First-principles data

compound  space group  system  method  remark  result
Mn2Ni2PdPt  #123  at a pressure of 4 GPa  PBEsol  -  change in volume -2.103 %
In2MgSn  #65  -  HSE06  -  calculated band gap 0.00 eV
Al2FeNiRh4  #123  -  r²SCAN  -  magnetisation 0.72 T
AuOSY  #67  -  SevenNet-0 (machine-learned potential)  without LO-TO splitting  highest zone-center phonon frequency 476 cm⁻¹
Be2F8KV  #148  -  r2SCAN+U  -  electron density of states mass 33 m_e; effective density of conduction states at 300 K 4.7e+21 per cm³; distance to the next conduction band of its spin 2.26 eV; distance to the conduction bottom of the other spin 1.28 eV; hole density of states mass 24 m_e; effective density of valence states at 300 K 3e+21 per cm³
CuSn7Ti10  #162  -  r²SCAN  -  calculated band gap 0.00 eV
SrAg2SnS3Se  P1  +1.5% uniaxial strain along [010]  r²SCAN  -  volume 25.0 Å³ per atom
Si4C3Ge  Pm  +3.6% shear strain between [100] and [010]  r²SCAN  -  density of states within about 0.2 eV of the Fermi level 0.093 states/eV per atom; energy relative to the unstrained cell 5.369 meV/atom; shear stress 3.795 GPa
monoclinic HfO2  P21/c  La on Hf's site next to interstitial Li  HSE06  some electrons of La_Hf–Li_i(-1) may be the host's own; some electrons of La_Hf–Li_i(-2) may be the host's own  transition level above valence band (-1/-2) 5.60 eV; transition level below conduction band (-1/-2) 0.09 eV
AgAlGeSe4  #82  -  r²SCAN  -  lattice thermal conductivity in its best direction at 300 K by the Boltzmann equation in r2SCAN 2.04 W/(m K)
CoNbSi  #216  -  HSE06  -  shear modulus (Hill average) 124.4 GPa; Young's modulus (Hill average) 313.3 GPa; elastic constant C11 385.6 GPa; elastic constant C12 132.6 GPa; elastic constant C44 123.0 GPa; Poisson's ratio (Hill average) 0.259
Sc2CuGa  Fm-3m  -  r²SCAN  -  volume 17.9 Å³ per atom